DFT results

huntite CaMg₃(CO₃)₄, negative charge carriers (e⁻) by HSE06 with spin–orbit coupling => S at carrier concentration 1e+18 cm⁻³ and T = 600 K -689 μV K⁻¹, S at carrier concentration 1e+19 cm⁻³ and T = 600 K -491 μV K⁻¹, S at carrier concentration 1e+20 cm⁻³ and T = 600 K -296 μV K⁻¹, S at carrier concentration 1e+21 cm⁻³ and T = 600 K -125 μV K⁻¹
monoclinic CaAl₂SiO₆ (Cc) by r²SCAN => enthalpy of formation -3.25 eV per atom [experimental value: CaAl2SiO6 (calcium-aluminium pyroxene, C2/c): formation enthalpy -786.8 kcal/mol, or -3.412 eV/atom (298 K)]
rock salt MnN (Fm3̄m) by Meep, on r2SCAN => wire-grid polarizer extinction ratio at 365 nm 17.8 dB, pass-axis transmittance of the wire grid at 365 nm 63 %
Ba2IrNbO6 (Fm-3m), at 300 K by r²SCAN => phonon frequency below which 50% of the heat is carried 71 cm^-1, phonon frequency below which 90% of the heat is carried 249 cm^-1
BaMg₂Bi₂(0001)/InP(111)B junction by r2SCAN+rVV10 => work of separation 1.21 J m⁻², minimum atom–atom distance between film and substrate 2.43 Å, interface dipole potential step ΔV -1.12 eV
trigonal AgSbTeO₆ (P3̄1c) by r²SCAN => root-mean-square displacement of oxygen along the c axis at 298 K 0.107 Å, 298 K rms displacement ⟨u_⊥c²⟩^(1/2) of oxygen atoms 0.094 Å
cubic K₂LiCuF₆ (Fm3̄m) by r²SCAN => convex hull distance ΔE_hull 0.0 meV/atom, cohesive energy per atom 3.87 eV per atom, density 3.54 g/cm³
tetragonal Ca₂Pd₄GaSi₃ (P4̄m2) by r²SCAN => average Ca Bader charge 1.43 e, average Pd Bader charge -0.99 e, average Ga Bader charge 0.33 e, average Si Bader charge 0.26 e